{"compound": "intermetallic CaLaNi4In2", "space_group": "Pmm2", "method": "DFT-r2SCAN", "per-atom electron population of the occupied La(5d) states": 2.5, "occupied La 5d band centre relative to EF [eV]": -2.51, "per-atom electron population of the occupied La(4f) states": 0.2, "occupied La 4f band centre relative to EF [eV]": -1.64, "per-atom electron population of the occupied Ni(3d) states": 8.9, "occupied Ni 3d band centre relative to EF [eV]": -1.67}
{"compound": "manganese niobium sulfide (MnNb3S6)", "space_group": "P6322", "method": "DFT-r2SCAN", "photon-energy span of the optically clear window above the lowest-lying plasmon mode [eV]": 0.75, "width of the hyperbolic energy window [eV]": 0.14, "CIELAB chroma": 1, "perceptual lightness L*": 68, "color coordinate a*": 0.00, "colour coordinate b*": -1}
{"compound": "lithium cadmium manganese fluoride (Li2CdMnF6)", "space_group": "R3", "method": "r2SCAN+U", "VBM offset between the two spin channels [eV]": 2.35, "opposite-spin conduction band edge above the CBM [eV]": 0.28}
{"compound": "CsSrSbCl6", "space_group": "P312", "method": "r2SCAN+rVV10", "formation energy [eV/atom]": -1.9}
{"compound": "intermetallic Zr3Nb2Ir3", "space_group": "P63/mcm", "method": "DFT-r2SCAN", "single-crystal elastic constant C11 [GPa]": 301, "single-crystal elastic constant C12 [GPa]": 145, "single-crystal elastic constant C13 [GPa]": 127, "single-crystal elastic constant C33 [GPa]": 346, "single-crystal elastic constant C44 [GPa]": 55.7}
{"compound": "intermetallic La2Zn3Ga5", "space_group": "Ibam", "method": "DFT-r2SCAN", "Vzz at the La nucleus [×10²¹ V/m²]": 5.06, "EFG asymmetry (La)": 0.02, "La NQCC (absolute value) [MHz]": 25.2, "highest nuclear quadrupole resonance frequency of lanthanum [MHz]": 5.41}
{"compound": "ThAgPO", "space_group": "P4/nmm", "method": "DFT-r2SCAN", "B/G": 1.92, "longitudinal sound velocity vL [km s⁻¹]": 4.83, "transverse speed of sound [km s⁻¹]": 2.68, "vm [km s⁻¹]": 2.98, "θD [K]": 342, "κph,min [W m⁻¹ K⁻¹]": 0.84}
{"compound": "hafnon (HfSiO4)", "system": "complex of aluminum at the silicon position and lanthanum at the hafnium position (AlSi–LaHf)", "method": "DFT-r2SCAN", "remark": "Al_Si–La_Hf can rearrange into a lower defect", "Eb ((Al_Si–La_Hf)′ formed from Al_Si× + La_Hf′, positive if bound) [eV]": -0.03}
{"compound": "ZnSeO3", "space_group": "P21/c", "method": "DFT-r2SCAN", "hole effective mass mh* at 18° to the [101] axis [mₑ]": 1.9, "hole effective mass mh* at 10° to the [10−1] axis [mₑ]": 3.3, "hole effective mass along b [mₑ]": 4.1}
{"compound": "C20H22Br2N2O2", "space_group": "P-1", "method": "r2SCAN+rVV10", "single-crystal elastic constant C45 [GPa]": -4.1, "single-crystal elastic constant C46 [GPa]": 2.2, "single-crystal elastic constant C56 [GPa]": -1.5}
{"compound": "tantalum vanadium carbide (TaV5C6)", "space_group": "C2/m", "system": "(010) slab, d_slab = 13.3 Å", "method": "HSEsol", "WF [eV]": 4.4}
{"compound": "amorphous Si0.77Al0.15Na0.08O1.81", "method": "r2SCAN+rVV10", "remark": "a learned potential made the glass; the cells have voids", "amorphous limit of thermal conductivity (Cahill–Pohl) at 300 K [W m⁻¹ K⁻¹]": 1.0, "Cahill–Pohl κ_min in the high-temperature limit [W m⁻¹ K⁻¹]": 1.2, "longitudinal sound velocity vl [km s⁻¹]": 5.59, "transverse sound velocity [km s⁻¹]": 3.36}
{"compound": "LiBaThZnSi2", "space_group": "P3m1", "method": "DFT-r2SCAN", "G [GPa]": 38, "Young modulus [GPa]": 93}
{"compound": "amorphous Ta73Hf19Nb8 oxide", "method": "r2SCAN+rVV10", "remark": "a learned potential made the glass; this method failed its lab check; its conductivities tend to be low", "thermal conductivity at 300 K from Allen-Feldman theory [W m⁻¹ K⁻¹]": 0.686, "α(300 K) [mm²/s]": 0.306}
{"compound": "gold indium antimonide (Au3In2Sb)", "space_group": "Cmcm", "method": "PET-OMat-S (machine-learned potential)", "formation energy [eV/atom]": -0.2}
{"compound": "barium magnesium hydride (Ba2Mg3H10)", "space_group": "C2/m", "system": "electrons as charge carriers", "method": "HSE06 + spin-orbit coupling", "Seebeck coefficient (1e+18 cm⁻³ doping, 900 K) [uV/K]": -621, "Seebeck coefficient (1e+19 cm⁻³ doping, 900 K) [uV/K]": -424, "Seebeck coefficient (1e+20 cm⁻³ doping, 900 K) [uV/K]": -233, "Seebeck coefficient (1e+21 cm⁻³ doping, 900 K) [uV/K]": -83}
{"compound": "Sr2SbF", "space_group": "C2/m", "method": "DFT-r2SCAN", "formation energy [eV/atom]": -2.2}
{"compound": "Ho2SiO4Se", "space_group": "Pbcm", "method": "DFT-r2SCAN", "splitting of the top two valence bands [eV]": 0.00}
{"compound": "zinc-blende MgS", "method": "optB86b-vdW", "lattice constant a [Å]": 5.670, "experiment": "a = 5.62 Å (zincblende)"}
{"compound": "tantalum niobium oxide (TaNb2O8)", "space_group": "P-1", "method": "DFT-HSE06", "calculated band-gap energy [eV]": 3.8}
{"compound": "lithium lanthanum palladium germanide (LiLaPdGe2)", "space_group": "I-4m2", "method": "DFT-r2SCAN", "Drude plasma frequency [eV]": 4.71, "rms band velocity at the Fermi level [×10⁵ m/s]": 6.40, "resistivity–mean free path product (ρλ) [×10⁻¹⁶ Ω m²]": 14.6, "lowest free-carrier plasma energy [eV]": 4.28, "maximum plasma energy ħω_p [eV]": 5.46, "electrical resistivity times electron mean free path (ρ·λ) for transport along the best axis [×10⁻¹⁶ Ω m²]": 10.9}
{"compound": "intermetallic Sr2Pt7Al12", "space_group": "P-6", "method": "DFT-r2SCAN", "unscreened Drude plasma frequency ħω_p [eV]": 3.60, "minimum unscreened ħω_p over polarizations [eV]": 2.33, "lowest plasmon energy [eV]": 16.38, "quasi-static Q_LSPR (−ε1/ε2) at 633 nm": 0.13, "total solar absorptance of an opaque surface [%]": 40, "luminous transmittance of a 10 nm thick film [%]": 29}
{"compound": "LaAgOSe", "space_group": "P4/nmm", "system": "+2% [001] uniaxial strain", "method": "DFT-r2SCAN", "mean lateral strain ε_lat [%]": -0.487}
{"compound": "lithium tin telluride (LiSn3Te4)", "space_group": "Cmmm", "system": "(221) slab", "method": "r2SCAN+rVV10", "E_surf [J/m2]": 0.4}